Formula, Symmetry, Method, Remark, Result, experimental value
C14H13NO7, No. 4, r²SCAN+rVV10, -, energy above hull 348 meV/atom; cohesive energy 4.95 eV/atom; density 1.56 g/cm³, -
RbMgMnCl6, No. 5, r²SCAN+U+rVV10, -, energy above hull 48 meV/atom; density 2.49 g/cm³, -
Sr2CoO4, No. 14, r²SCAN+U, -, energy above hull 0.0 meV/atom; density 4.74 g/cm³, -
Tl2TcClF5, No. 107, DFT-r2SCAN, -, energy above hull 34 meV/atom; cohesive energy 3.90 eV/atom; density 6.05 g/cm³; formation energy with spin-orbit coupling -2.064 eV/atom, -
Na3ZrF8, No. 63, DFT-r2SCAN, -, energy above hull 56 meV/atom; cohesive energy 4.51 eV/atom; density 2.80 g/cm³, -
CsKCuBr4, No. 11, r²SCAN+U+rVV10, -, energy above hull 23 meV/atom; density 3.98 g/cm³, -
Na5SbS4Cl2, No. 38, r²SCAN+rVV10, -, energy above hull 33 meV/atom; cohesive energy 3.26 eV/atom; density 2.40 g/cm³; formation energy with spin-orbit coupling -1.310 eV/atom, -
CdB2O2(OH)4, No. 15, DFT-r2SCAN, -, energy above hull 4 meV/atom; cohesive energy 4.77 eV/atom; density 3.83 g/cm³, -
MgV5O12, No. 1, r²SCAN+U, -, energy above hull 43 meV/atom; density 3.24 g/cm³, -
ordered Sr0.5Ca0.5InBr3, No. 146, r²SCAN+rVV10, -, energy above hull 55 meV/atom; cohesive energy 3.50 eV/atom; density 3.88 g/cm³, -
LiBiBr4, C2/m, r²SCAN+rVV10, -, energy above hull 17 meV/atom; cohesive energy 2.79 eV/atom; density 4.96 g/cm³; formation energy with spin-orbit coupling -1.042 eV/atom, -
Sr4Ru2O9, P321, DFT-r2SCAN, -, energy above hull 0.0 meV/atom; cohesive energy 5.34 eV/atom; density 5.30 g/cm³, -
LaMgReO6, No. 149, DFT-r2SCAN, -, energy above hull 29 meV/atom; cohesive energy 5.99 eV/atom; density 6.17 g/cm³; formation energy with spin-orbit coupling -2.620 eV/atom, -
K2PmInCl6, No. 146, r²SCAN+rVV10, 4f levels left out, energy above hull 87 meV/atom; density 2.77 g/cm³, -
CdGaCl3, No. 62, r²SCAN+rVV10, -, energy above hull 66 meV/atom; cohesive energy 2.83 eV/atom; density 3.85 g/cm³, -
C6H2Cl2INO2, Pnma, r²SCAN+rVV10, -, energy above hull 486 meV/atom; cohesive energy 4.69 eV/atom; density 2.50 g/cm³; formation energy with spin-orbit coupling -0.015 eV/atom, -
TiP2H8Br6, No. 164, r²SCAN+rVV10, -, energy above hull 3 meV/atom; cohesive energy 2.88 eV/atom; density 3.18 g/cm³, -
RbNaTiF6, No. 149, DFT-r2SCAN, -, energy above hull 21 meV/atom; cohesive energy 4.79 eV/atom; density 2.80 g/cm³, -
Tl2AsHSe4, No. 1, r²SCAN+rVV10, -, energy above hull 33 meV/atom; cohesive energy 2.82 eV/atom; density 6.38 g/cm³; formation energy with spin-orbit coupling -0.172 eV/atom, -
lithium indium tungstate, No. 15, DFT-r2SCAN, -, energy above hull 0.0 meV/atom; cohesive energy 5.84 eV/atom; density 7.41 g/cm³; formation energy with spin-orbit coupling -2.277 eV/atom, density 7.31 g/cm³ (single crystal)
BaLaAgTe3, No. 63, r²SCAN+rVV10, -, energy above hull 0.0 meV/atom; cohesive energy 4.42 eV/atom; density 6.22 g/cm³; formation energy with spin-orbit coupling -1.554 eV/atom, -
C3H14F2N2O13S2U2, No. 4, r²SCAN+rVV10, -, energy above hull 74 meV/atom; cohesive energy 4.65 eV/atom; density 3.71 g/cm³; formation energy with spin-orbit coupling -1.428 eV/atom, -
boron triiodide, No. 176, r²SCAN+rVV10, -, energy above hull 0.0 meV/atom; cohesive energy 2.73 eV/atom; density 4.28 g/cm³; formation energy with spin-orbit coupling -0.055 eV/atom, "cohesive energy 2.38 eV per atom (heats of formation), density 3.96 g/cm³ (298 K), formation enthalpy -37 kJ/mol, or -0.0959 eV/atom"
MnSb2S4, C2/m, r²SCAN+rVV10, -, energy above hull 13 meV/atom; cohesive energy 3.58 eV/atom; density 4.00 g/cm³; formation energy with spin-orbit coupling -0.523 eV/atom, "MnSb2S4 (Pnma): density 4.512 g/cm³ (single crystal, 295 K, X-ray density, single-crystal X-ray diffraction)"
Mn2HfSnO6, No. 146, r²SCAN+U, -, energy above hull 21 meV/atom; density 6.99 g/cm³; formation energy with spin-orbit coupling -2.537 eV/atom, -
RbPdPS4, I4/mcm, r²SCAN+rVV10, -, energy above hull 0.0 meV/atom; cohesive energy 3.75 eV/atom; density 2.91 g/cm³, -
ordered Cs0.5Rb0.5InI3, No. 146, r²SCAN+rVV10, -, energy above hull 33 meV/atom; cohesive energy 2.61 eV/atom; density 4.54 g/cm³; formation energy with spin-orbit coupling -1.037 eV/atom, -
Tl2MnGeCl6, No. 148, r²SCAN+U+rVV10, -, energy above hull 41 meV/atom; density 4.78 g/cm³; formation energy with spin-orbit coupling -1.177 eV/atom, -
Li4MnCr3O8, No. 12, r²SCAN+U, -, energy above hull 16 meV/atom; density 4.31 g/cm³, -
Pb2IrF8, No. 12, DFT-r2SCAN, -, energy above hull 3 meV/atom; cohesive energy 3.98 eV/atom; density 7.02 g/cm³; formation energy with spin-orbit coupling -2.136 eV/atom, -
C6H8CdN10S2, No. 14, r²SCAN+rVV10, -, energy above hull 287 meV/atom; cohesive energy 4.40 eV/atom; density 2.14 g/cm³, -
Na3Sr3GaAs4, No. 186, r²SCAN+rVV10, -, energy above hull 0.0 meV/atom; cohesive energy 3.24 eV/atom; density 3.91 g/cm³, -